crystal, space group, functional, remark, result
Ba3CdTa2O9, P-3m1, DFT-PBEsol, -, volume of the conventional unit cell 214.8 Å³; number of formula units Z 1
MoGeO2, R-3m, SevenNet-0 (machine-learned potential), doubtful: it relaxed to a cell whose proportions differ from the given one's by over 8%, unit cell volume (hexagonal axes) 165.8 Å³; number of formula units Z 3
orthorhombic Nb3Hf3B4, Amm2, mBEEF, -, cell volume (Z = 2) 264.9 Å³
orthorhombic FeVTi, Amm2, DFT-r2SCAN, -, unit-cell volume 328.3 Å³; number of formula units Z 8
tetragonal Ag2Y, I4/mmm, PET-OMAD-S (machine-learned potential), -, unit cell volume 122.8 Å³; number of atoms in the cell 6; volume per atom 20.47 Å³
rhombohedral ZnCo4Hf3, R-3m, MACE-MPA-0 (machine-learned potential), -, "unit-cell volume (hexagonal axes, 24 atoms) 349.7 Å³"
monoclinic MoNbS4, Pm, GFN1-xTB (tight binding), -, cell volume (6 atoms) 99.14 Å³
tetragonal IrPt3Si2, P-4m2, PET-MAD-S 1.6 (machine-learned potential), -, volume of the conventional unit cell 90.94 Å³; number of formula units Z 1